With r²SCAN, we obtain for scandium nickel tin germanide (Sc2Ni3SnGe) (space group Pm) a volume of the conventional unit cell (14 atoms) of 220.8 Å³.